Task: estimate the r2SCAN+U result for magnesium metaniobate [P3].
Answer: magnetic moment 0.00 μB per formula unit